{"formula": "Ta2NbC3", "sg": "C2/m", "xc": "GGA-PBEsol", "average DOS within approximately ±0.4 eV of the Fermi level [states/eV per atom]": 0.328, "highest Γ-point phonon frequency of the simulation cell [cm^-1]": 683.8}
{"formula": "Ni3Mg2B", "sg": "R-3m", "case": "neutral Ni-site vacancy (V_Ni), 24-atom host supercell", "xc": "mBEEF", "average DOS within approximately ±0.4 eV of the Fermi level [states/eV per atom]": 0.484}
{"formula": "PtNi5PdGe4", "sg": "P3m1", "case": "neutral Ni-site vacancy (V_Ni) (next to 6 Ge, 4 Ni and 1 Pt), 33-atom host supercell", "xc": "HSE", "average DOS within approximately ±0.4 eV of the Fermi level [states/eV per atom]": 0.356}
{"formula": "MgHf2In3", "sg": "P4/mmm", "case": "Hg substituting for In (next to 4 Hf, 4 In and 4 Mg), 8.33% Hg", "xc": "r²SCAN", "average DOS within approximately ±0.4 eV of the Fermi level [states/eV per atom]": 0.458}
{"formula": "titanium aluminum carbide 312 MAX phase", "case": "(11-20) in-plane biaxial strain of -1%", "xc": "r²SCAN", "average DOS within approximately ±0.4 eV of the Fermi level [states/eV per atom]": 0.292, "E_strained − E_unstrained [meV per atom]": 3.128, "average in-plane stress (σ_xx + σ_yy)/2 (tensile > 0) [GPa]": -4.026}
{"formula": "GaAlPt4Fe4", "sg": "P2/m", "xc": "r²SCAN", "average DOS within approximately ±0.4 eV of the Fermi level [states/eV per atom]": 0.568, "degree of spin polarisation around E_F [%]": -41.25, "Hill shear modulus [GPa]": 45.72, "E_Hill [GPa]": 126.8, "highest Γ-point phonon frequency of the simulation cell [cm^-1]": 315.6, "largest local spin magnetic moment μ_spin [μ_B]": 3.127}
{"formula": "Y8CP3S4", "sg": "R-3m", "case": "neutral native Y interstitial (Y_i), 32-atom host supercell", "xc": "HSE", "average DOS within approximately ±0.4 eV of the Fermi level [states/eV per atom]": 0.306}
{"formula": "Mn3Ge", "sg": "P63/mmc", "experiment": "ordered moment = 2.4 μB (D0_19, for Mn, 77 K, composition Mn3.4Ge)", "xc": "r²SCAN", "average DOS within approximately ±0.4 eV of the Fermi level [states/eV per atom]": 0.696, "degree of spin polarisation around E_F [%]": -28.39, "largest local spin magnetic moment μ_spin [μ_B]": 3.549}
{"formula": "CrSe2", "sg": "Pa-3", "xc": "TM", "average DOS within approximately ±0.4 eV of the Fermi level [states/eV per atom]": 0.363, "degree of spin polarisation around E_F [%]": 11.46, "largest local spin magnetic moment μ_spin [μ_B]": 2.574}
{"formula": "PdFe2Nb3", "sg": "P4/mmm", "xc": "GAM", "average DOS within approximately ±0.4 eV of the Fermi level [states/eV per atom]": 1.107, "degree of spin polarisation around E_F [%]": 5.11, "largest local spin magnetic moment μ_spin [μ_B]": 2.187}
{"formula": "BiCu2Ba2As", "sg": "P-6m2", "case": "ordered, space group P-6m2, 50% unlike pairs", "xc": "DFT-LDA", "average DOS within approximately ±0.4 eV of the Fermi level [states/eV per atom]": 0.209}
{"formula": "Ni3VSe4", "sg": "P-43m", "case": "Mn at the vanadium position (Mn_V), sublattice concentration 1/4", "xc": "r²SCAN", "remark": "doubtful: the cells may be in different spin or electronic states, so their differences needn't come from the stated change", "average DOS within approximately ±0.4 eV of the Fermi level [states/eV per atom]": 0.677}
{"formula": "AgCl4", "sg": "C2/m", "xc": "r2SCAN+D3(BJ)", "average DOS within approximately ±0.4 eV of the Fermi level [states/eV per atom]": 0.427}
{"formula": "fluorite-type platinum dialuminide", "sg": "Fm-3m", "xc": "HSE", "average DOS within approximately ±0.4 eV of the Fermi level [states/eV per atom]": 0.329}
{"formula": "WC-type zirconium monosulfide", "xc": "WC", "average DOS within approximately ±0.4 eV of the Fermi level [states/eV per atom]": 0.231}
{"formula": "WV15", "sg": "Cmmm", "xc": "GGA-PBEsol", "average DOS within approximately ±0.4 eV of the Fermi level [states/eV per atom]": 1.538}
{"formula": "calcium disilicide", "sg": "I41/amd", "case": "Cd at the Ca position (Cd_Ca), sublattice concentration 1/18", "xc": "r²SCAN", "average DOS within approximately ±0.4 eV of the Fermi level [states/eV per atom]": 0.280}
{"formula": "Pb2Sn2Ni", "sg": "Immm", "xc": "DFT-LDA", "average DOS within approximately ±0.4 eV of the Fermi level [states/eV per atom]": 0.482, "highest Γ-point phonon frequency of the simulation cell [cm^-1]": 192.3}
{"formula": "In4N3As", "sg": "Cm", "case": "Al at the In position (Al_In) (next to 4 N), sublattice concentration 1/16", "xc": "r2SCAN+SOC", "average DOS within approximately ±0.4 eV of the Fermi level [states/eV per atom]": 0.080}
{"formula": "Ba2Cu4SnSb3", "sg": "P-4m2", "case": "neutral Sb vacancy (5-fold site), 30-atom cell", "xc": "GGA-PBEsol", "remark": "doubtful: this method may have relaxed the cell to another structure than the given one", "average DOS within approximately ±0.4 eV of the Fermi level [states/eV per atom]": 0.393}
{"formula": "RhNb", "sg": "P4/mmm", "case": "Ta at the Nb position (Ta_Nb), sublattice concentration 1/16", "xc": "GGA-PBEsol", "average DOS within approximately ±0.4 eV of the Fermi level [states/eV per atom]": 0.847}
{"formula": "AlZr6Mg", "sg": "P4/mmm", "case": "In at the Mg position (In_Mg), sublattice concentration 1/4", "xc": "HSE", "average DOS within approximately ±0.4 eV of the Fermi level [states/eV per atom]": 0.703}
{"formula": "In7AsSb6", "sg": "Cm", "case": "Pb at the In position (Pb_In) (site 7 of 7), sublattice concentration 1/21", "xc": "r²SCAN", "average DOS within approximately ±0.4 eV of the Fermi level [states/eV per atom]": 0.088}
{"formula": "AlSr2BaO", "sg": "Pmmm", "case": "neutral Sr-site vacancy (V_Sr), 30-atom host supercell", "xc": "DFT-LDA", "average DOS within approximately ±0.4 eV of the Fermi level [states/eV per atom]": 0.679}